Computed values

Q: What does DFT-r2SCAN give for Ta₂Hf₃Ge₃ (P6₃/mcm)?
A: The field gradient Vzz (Hf) is -12.3 ×10²¹ V/m², the field gradient's asymmetry (Hf) is 0.22, the quadrupole coupling size (Hf) is 1005 MHz, the highest NQR line (Hf) is 214 MHz, the field gradient Vzz (Ta) is -16.3 ×10²¹ V/m² and the field gradient's asymmetry (Ta) is 0.00.

Q: What does DFT-r2SCAN give for HfCr₂Na₂S₆ (C2/m)?
A: The field gradient Vzz (Na) is -0.49 ×10²¹ V/m², the field gradient's asymmetry (Na) is 0.12, the quadrupole coupling size (Na) is 1.24 MHz, the highest NQR line (Na) is 0.621 MHz, the field gradient Vzz (Cr) is -0.80 ×10²¹ V/m² and the field gradient's asymmetry (Cr) is 0.46.

Task: estimate the DFT-r2SCAN result for Al₄Rh₅Sc (P4/mmm).
Answer: field gradient Vzz (Sc) 0.26 ×10²¹ V/m², field gradient's asymmetry (Sc) 0.00, quadrupole coupling size (Sc) 1.36 MHz and highest NQR line (Sc) 0.292 MHz

Q: What does DFT-r2SCAN give for FeLa₂ (C2/m)?
A: The field gradient Vzz (Fe) is 3.44 ×10²¹ V/m² and the field gradient's asymmetry (Fe) is 0.06.

Task: estimate the DFT-r2SCAN result for CuZr₄O₂ (Cmcm).
Answer: field gradient Vzz (Cu) 3.02 ×10²¹ V/m², field gradient's asymmetry (Cu) 0.39, quadrupole coupling size (Cu) 16.0 MHz, highest NQR line (Cu) 8.22 MHz, field gradient Vzz (O) 1.62 ×10²¹ V/m² and field gradient's asymmetry (O) 0.63

Q: What does DFT-r2SCAN give for BiCd₂O₆P (Cmc2₁)?
A: The field gradient Vzz (P) is 0.85 ×10²¹ V/m² and the field gradient's asymmetry (P) is 0.61.

Task: estimate the DFT-r2SCAN result for Pt₃RuCa₂Si₄ (P-4m2).
Answer: field gradient Vzz (Ca) 0.83 ×10²¹ V/m², field gradient's asymmetry (Ca) 0.28, quadrupole coupling size (Ca) 0.823 MHz, highest NQR line (Ca) 0.175 MHz and field gradient's asymmetry (Ru) 0.00

Task: estimate the DFT-r2SCAN result for Co₅Sc₂SiB₂ (P4/mbm).
Answer: field gradient Vzz (B) 0.09 ×10²¹ V/m², field gradient's asymmetry (B) 0.90, quadrupole coupling size (B) 0.091 MHz and highest NQR line (B) 0.051 MHz

Task: estimate the r2SCAN+rVV10 result for CsRbKSb (P-3m1).
Answer: field gradient Vzz (Sb) 1.95 ×10²¹ V/m², field gradient's asymmetry (Sb) 0.00, quadrupole coupling size (Sb) 25.6 MHz and highest NQR line (Sb) 7.68 MHz

Task: estimate the DFT-r2SCAN result for Ca2Au3Ga5 (Ibam).
Answer: field gradient Vzz (Ca) 1.58 ×10²¹ V/m², field gradient's asymmetry (Ca) 0.33, quadrupole coupling size (Ca) 1.56 MHz and highest NQR line (Ca) 0.331 MHz

Q: What does r2SCAN+rVV10 give for La₄SiSbSe₂ (P2/m)?
A: The field gradient Vzz (Si) is 0.30 ×10²¹ V/m², the field gradient's asymmetry (Si) is 0.66, the field gradient Vzz (Sb) is 2.12 ×10²¹ V/m², the field gradient's asymmetry (Sb) is 0.74, the quadrupole coupling size (Sb) is 27.9 MHz and the highest NQR line (Sb) is 7.71 MHz.

Q: What does DFT-r2SCAN give for Au₄HfSc (P4/mmm)?
A: The field gradient Vzz (Sc) is -0.67 ×10²¹ V/m², the field gradient's asymmetry (Sc) is 0.00, the quadrupole coupling size (Sc) is 3.58 MHz, the highest NQR line (Sc) is 0.766 MHz, the field gradient Vzz (Hf) is -8.35 ×10²¹ V/m² and the field gradient's asymmetry (Hf) is 0.00.